First-principles data

r²SCAN gives tetragonal Zr₄Ag₃ in I4/mmm a cell volume of 288.5 Å³, a number of atoms in the cell of 14 and a volume per atom of 20.61 Å³. r²SCAN predicts that orthorhombic ScY₂GaN₄ in Cmmm has a volume of the conventional unit cell (16 atoms) of 206.8 Å³ and a volume per atom of 12.93 Å³. BEEF-vdW predicts that orthorhombic Lu₂TaN₃O in Immm has a unit cell volume (Z = 2) of 189.9 Å³. r²SCAN gives tetragonal La₂Pt₄InSn₃ in P-4m2 a unit cell volume of 227.6 Å³, a number of formula units Z of 1 and a volume per atom of 22.76 Å³. r²SCAN predicts that cubic TmCu₄Cd in F-43m has a unit cell volume (24 atoms) of 356.9 Å³. r²SCAN predicts that monoclinic Ag₂CO₃ has a cell volume of 150.1 Å³ and a number of atoms in the cell of 12. HSE06 predicts that monoclinic Ba₆Ga₂O in P2₁/c has a cell volume V of 709.9 Å³, a number of atoms in the cell of 18 and a volume per atom of 39.44 Å³. PET-OMAD-S (machine-learned potential) predicts that alpha-cristobalite SiO₂ has a volume of the unit cell of 178.6 Å³ and a number of formula units Z of 4. r²SCAN gives tetragonal RbV₂HS₂ in P4/mmm a conventional cell volume (6 atoms) of 109.0 Å³ and a volume per atom of 18.17 Å³. PBEsol predicts that cubic SnSe₂ in Pa-3 has a volume of the unit cell (12 atoms) of 342.0 Å³. LDA gives Mg3ZnO2S2 in C2 a unit cell volume of 250.9 Å³, a number of atoms in the cell of 16 and a volume per atom of 15.68 Å³. r²SCAN predicts that LaCu3Zn2 in Cmcm has a unit cell volume of 403.9 Å³ and a number of formula units Z of 4. r2SCAN+rVV10 predicts that triclinic C₁₆H₁₂O₁₁U in P-1 has a volume of the unit cell of 837.6 Å³ and a number of atoms in the cell of 80. r²SCAN predicts that monoclinic ScTi₃Pd₆ in P2₁/m has a cell volume of 312.4 Å³ and a number of atoms in the cell of 20. RPBE predicts that In2SbAs in P-4m2 has a conventional cell volume (4 atoms) of 138.6 Å³. r2SCAN+U predicts that MgScV2O6 in P1 has a unit cell volume of 104.3 Å³, a number of formula units Z of 1 and a volume per atom of 10.43 Å³. PBE+D3(BJ) gives monoclinic Hf₂ZrSe₄Te₂ in C2/m a unit cell volume (Z = 2) of 466.7 Å³ and a volume per atom of 25.93 Å³. PET-OMAD-S (machine-learned potential) gives cubic LiBeP in F-43m a cell volume V (12 atoms) of 151.8 Å³. r²SCAN predicts that Sn3S2I2 in C2/m has a unit-cell volume (14 atoms) of 485.5 Å³ and a volume per atom of 34.68 Å³. PET-MAD-S 1.6 (machine-learned potential) gives In4PAs3 in Pmm2 a cell volume of 221.8 Å³ and a number of formula units Z of 1. optB86b-vdW predicts that tetragonal CsAuCl₃ perovskite in I4/mmm has a volume of the conventional unit cell (20 atoms) of 589.4 Å³ and a volume per atom of 29.47 Å³. rev-vdW-DF2 gives In3GaSb4Se4Te8 in Pm a conventional cell volume of 592.0 Å³ and a number of formula units Z of 1. PBE gives rhombohedral InGaAsSb in R3m a cell volume V (hexagonal axes, 12 atoms) of 360.8 Å³. PET-OMat-S (machine-learned potential) predicts that orthorhombic MgHfIr₂ in Immm has a conventional cell volume of 130.3 Å³, a number of formula units Z of 2 and a volume per atom of 16.29 Å³. PBEsol predicts that orthorhombic Zn₁₀SeSTe₈ in C222 has a unit cell volume of 1056 Å³ and a number of atoms in the cell of 40. vdW-DF2 predicts that CsNdO2 in R-3m (remark: doubtful: the run may have ended in a false, metastable or unconverged electronic or spin state) has a unit cell volume (hexagonal axes) of 256.8 Å³ and a number of formula units Z of 3. PET-OMat-S (machine-learned potential) gives Nb4CrC2N3 in P-6m2 a unit-cell volume of 106.8 Å³, a number of atoms in the cell of 10 and a volume per atom of 10.68 Å³. r²SCAN predicts that rhombohedral YBO₃ in R-3c has a volume of the conventional unit cell (hexagonal axes) of 356.4 Å³ and a number of atoms in the cell of 30. GFN1-xTB (tight binding) gives orthorhombic SnSi₂Ge in Fmm2 a unit cell volume of 415.0 Å³ and a number of formula units Z of 4. r²SCAN predicts that hexagonal YTh₂B₆C₃ in P6/mmm has a unit cell volume of 142.8 Å³, a number of formula units Z of 1 and a volume per atom of 11.90 Å³. r²SCAN gives hexagonal HfC in P6₃/mmc a cell volume of 150.0 Å³ and a number of formula units Z of 6. HSE06 predicts that tetragonal HfRuNiSi₂ in I-4m2 has a unit cell volume (Z = 2) of 141.9 Å³.